Calculated properties

crystal, space group, theory, calculated energy band gap [eV]
LiCoTiNbO₆, R3, r²SCAN+U, 2.81